Q: What does r2SCAN+rVV10 give for Ba2HfTiO6 [Fm-3m]?
A: The unit cell volume is 539.5 Å³ and the number of atoms in the cell is 40.

Task: estimate the DFT (r2SCAN) result for ordered HfIn$_{0.8}$Al$_{0.2}$ [P4/mmm, No. 123].
Answer: unit cell volume (10 atoms) 207.8 Å³ and volume per atom 20.78 Å³

Q: What does MACE-MPA-0+D3(BJ) (machine-learned potential) give for TiHfGe$_2$O$_8$ [I$\bar{4}$, No. 82]?
A: The unit cell volume is 239.2 Å³ and the number of formula units Z is 2.

Task: estimate the DFT (r2SCAN) result for LaMgIn5 [P4/mmm].
Answer: unit cell volume (7 atoms) 188.6 Å³

Q: What does DFT (r2SCAN) give for W$_4$ZrO$_{12}$ [I4/mmm, No. 139]?
A: The unit cell volume (Z = 2) is 422.6 Å³ and the volume per atom is 12.43 Å³.

Task: estimate the SevenNet-l3i5 (machine-learned potential) result for AlSr$_2$O$_4$ [I4/mmm, No. 139].
Answer: unit cell volume 184.8 Å³ and number of formula units Z 2

Q: What does DFT (r2SCAN) give for titanium orthosilicate [Cmmm, No. 65]?
A: The unit cell volume (Z = 2) is 109.4 Å³ and the volume per atom is 9.116 Å³.

Q: What does DFT (r2SCAN) give for IrTcYbSi$_2$ [I$\bar{4}$m2, No. 119]?
A: The unit cell volume is 168.0 Å³, the number of formula units Z is 2 and the volume per atom is 16.80 Å³.

Q: What does SevenNet-0 (machine-learned potential) give for MgSc2Hf [R-3m]?
A: The unit cell volume (hexagonal axes, 12 atoms) is 287.4 Å³.

Task: estimate the DFT-PBEsol result for AgPtMg$_4$Ge$_2$ [P$\bar{6}$m2, No. 187].
Answer: unit cell volume (8 atoms) 147.2 Å³

Q: What does DFT (r2SCAN) give for SnAg$_2$La$_5$ [I4/mcm, No. 140]?
A: The unit cell volume is 1002 Å³ and the number of atoms in the cell is 32.

Task: estimate the rVV10 result for Al$_2$TaF$_8$ [C2/m, No. 12].
Answer: unit cell volume (Z = 2) 362.3 Å³

Task: estimate the r2SCAN+D3(BJ) result for LiH$_3$N$_3$C$_3$Se$_3$Cl [R3m, No. 160].
Answer: unit cell volume (hexagonal axes) 739.9 Å³, number of formula units Z 3 and volume per atom 17.62 Å³

Task: estimate the HSEsol result for Cr3Si-type trimolybdenum silicide.
Answer: unit cell volume 112.6 Å³ and number of atoms in the cell 8

Q: What does r2SCAN+rVV10 give for SnCe$_2$At$_2$ [R$\bar{3}$m, No. 166]?
A: The unit cell volume (hexagonal axes) is 607.8 Å³, the number of formula units Z is 3 and the volume per atom is 40.52 Å³.

Q: What does r2SCAN+D3(BJ)-ATM give for Sr2AgAl [C2]?
A: The unit cell volume is 258.9 Å³, the number of atoms in the cell is 8 and the volume per atom is 32.36 Å³.

Task: estimate the r2SCAN+U result for MnGe2F6 [P21/c].
Answer: unit cell volume 298.1 Å³ and number of atoms in the cell 18

Task: estimate the DFT (r2SCAN) result for Ti$_2$PbSrO$_6$ [I4mm, No. 107].
Answer: unit cell volume 246.2 Å³ and number of atoms in the cell 20

Q: What does DFT (r2SCAN) give for Li4ZnFe3O8 [R-3m]?
A: The unit cell volume (hexagonal axes, Z = 3) is 430.6 Å³.

Q: What does MACE-MPA-0 (machine-learned potential) give for AgCu2In [P3m1]?
A: The unit cell volume is 67.79 Å³ and the number of formula units Z is 1.

Task: estimate the r2SCAN+D3(BJ) result for VTiZr$_2$Te$_8$ [C2/m, No. 12].
Answer: unit cell volume 681.4 Å³, number of formula units Z 2 and volume per atom 28.39 Å³

Task: estimate the SevenNet-l3i5 (machine-learned potential) result for ordered Al$_{0.5}$Ga$_{0.5}$P [Pmm2, No. 25].
Answer: unit cell volume 249.5 Å³, number of atoms in the cell 12 and volume per atom 20.79 Å³

Task: estimate the PET-OMat-S (machine-learned potential) result for Ag$_3$Pt [Pm$\bar{3}$m, No. 221].
Answer: unit cell volume 68.12 Å³ and number of formula units Z 1

Q: What does vdW-DF-C09 give for AgMg$_2$Li [Fm$\bar{3}$m, No. 225]?
A: The unit cell volume (16 atoms) is 289.2 Å³.

Q: What does DFT-PBEsol give for Pt$_2$La$_2$O$_7$ [Fd$\bar{3}$m, No. 227]?
A: The unit cell volume is 1151 Å³ and the number of formula units Z is 8.

Task: estimate the DFT (r2SCAN) result for PdSi$_2$ [Pa$\bar{3}$, No. 205].
Answer: unit cell volume 203.5 Å³, number of formula units Z 4 and volume per atom 16.96 Å³

Task: estimate the SevenNet-0 (machine-learned potential) result for ZnRh$_2$Ba$_2$ [R$\bar{3}$m, No. 166] (remark: doubtful: it relaxed to a cell whose proportions differ from the given one's by over 8%).
Answer: unit cell volume (hexagonal axes, Z = 3) 537.3 Å³ and volume per atom 35.82 Å³

Q: What does SevenNet-0 (machine-learned potential) give for Ga$_2$InScS$_6$ [R3, No. 146]?
A: The unit cell volume (hexagonal axes, 30 atoms) is 610.3 Å³.

Q: What does DFT (LDA) give for Al$_2$CaSi$_2$ [P$\bar{3}$m1, No. 164]?
A: The unit cell volume is 100.5 Å³ and the number of atoms in the cell is 5.

Q: What does PET-MAD-S 1.6 (machine-learned potential) give for TaN [P63/mmc]?
A: The unit cell volume (Z = 2) is 42.99 Å³ and the volume per atom is 10.75 Å³.

Q: What does DFT (r2SCAN) give for In$_4$BNP$_4$ [Cm, No. 8]?
A: The unit cell volume is 406.3 Å³ and the number of formula units Z is 2.

Task: estimate the DFT (r2SCAN) result for kappa-gallia [Pna2$_1$, No. 33].
Answer: unit cell volume (Z = 8) 406.1 Å³